{"formula": "quadruple perovskite BiMn7O12", "sg": "No. 12", "xc": "r²SCAN+U", "magnetic moment per formula unit [μB]": 28.0}
{"formula": "trigonal AlF", "sg": "No. 150", "xc": "DFT (r2SCAN)", "total magnetic moment [μB per formula unit]": 0.00}
{"formula": "HfFeIrZn", "sg": "F-43m", "xc": "MS-B86bl", "remark": "another spin order may be lower", "M_tot per f.u. [μB]": 0.77}
{"formula": "CaPdSn", "sg": "Pnma", "xc": "DFT (r2SCAN)", "net moment per formula unit [μB]": 0.00}
{"formula": "hexagonal Mg2Hf3O8", "sg": "No. 186", "xc": "hybrid DFT (HSE06)", "magnetic moment [μB per formula unit]": 0.00}
{"formula": "Cu(AsF6)F", "sg": "Imma", "xc": "r²SCAN+rVV10", "total magnetic moment [μB per formula unit]": 0.00}
{"formula": "Tl2LuSc5Te10", "sg": "Pm", "xc": "hybrid DFT (HSE06)", "total spin moment per formula unit [μB]": 0.00}
{"formula": "monoclinic MnRh2Ni6", "sg": "No. 12", "xc": "DFT-PBEsol", "total magnetic moment [μB per formula unit]": 5.72}